Simulation summary

Task: estimate the r2SCAN shifted to the HSE06 gap result for InB3O6 (C2).
Answer: RI at 589 nm (along b) 1.58, principal refractive index at 589 nm (26° from a) 1.59 and n at 589 nm along the indicatrix axis 23° from the crystallographic c axis 1.68